BN (wurtzite, P63mc, Z = 2, before annealing) by measurement -> unit-cell volume 23.76 Å³